Simulation summary

Calculations on Ni2ZnGe (P4/mmm) with r2SCAN+rVV10 yield a formation energy from the elements of -0.21 eV per atom.

With HSE06+D3, we obtain for Sn3S4 (P2_1/c) a volume per atom of 23.0 A^3/atom.

Calculations on the (101) surface of FeSnF4 (P-1) (ending in half a plane of Fe over F, from the bulk band edges) with r2SCAN+U yield a CBM depth below vacuum of 2.48 eV.

With r2SCAN, we obtain for α-ThNi2P2 an ε2^inter(3 eV) of 12 and an ε2^inter(5 eV) of 8.6.